First-principles data

compound, space group, system, method, remark, result
TaW2Ru, F-43m, -, optB88-vdW, -, density of states within about 0.2 eV of the Fermi energy 0.747 states/eV per atom; mean carrier speed at the Fermi energy 4.150 10⁵ m/s
trigonal TiNbP₂, #164, in the TiWP₂ lattice, HISS, -, density of states within about 0.2 eV of the Fermi energy 0.435 states/eV per atom; mean carrier speed at the Fermi energy 4.631 10⁵ m/s
rhombohedral CuSnBi, #166, -, DFT (r2SCAN), doubtful, density of states within about 0.2 eV of the Fermi energy 0.361 states/eV per atom
tetragonal Ru₂Ni, #139, in the Ru₂Pt lattice, r2SCAN-L, -, density of states within about 0.2 eV of the Fermi energy 1.318 states/eV per atom; mean carrier speed at the Fermi energy 3.571 10⁵ m/s
orthorhombic Ti₃Ir₂NiGa₂Al, #38, -, SOGGA11, -, density of states within about 0.2 eV of the Fermi energy 0.281 states/eV per atom
YRu2GeC, Cmcm, -, DFT-PBEsol, -, density of states within about 0.2 eV of the Fermi energy 0.533 states/eV per atom
orthorhombic HfSn₂, #63, -, DFT-PBEsol, doubtful, density of states within about 0.2 eV of the Fermi energy 0.369 states/eV per atom
tetragonal ZrVAg, #129, at p = 5 GPa, AM05, -, density of states within about 0.2 eV of the Fermi energy 0.774 states/eV per atom
rhombohedral Cu₂In₂SnSb, #160, -, r2SCAN+rVV10, doubtful, density of states within about 0.2 eV of the Fermi energy 0.307 states/eV per atom
A15 Ta₃Au, #223, -, DFT (r2SCAN), -, density of states within about 0.2 eV of the Fermi energy 1.365 states/eV per atom; Voigt–Reuss–Hill shear modulus 79.33 GPa; VRH Young's modulus 212.1 GPa; C11 419.6 GPa; C12 115.0 GPa; C44 49.64 GPa
monoclinic Cu₂VTe₃Se, #8, -, rev-vdW-DF2, -, density of states within about 0.2 eV of the Fermi energy 0.634 states/eV per atom
tetragonal V₂AgCu, #99, -, WC, -, density of states within about 0.2 eV of the Fermi energy 1.082 states/eV per atom; mean carrier speed at the Fermi energy 2.646 10⁵ m/s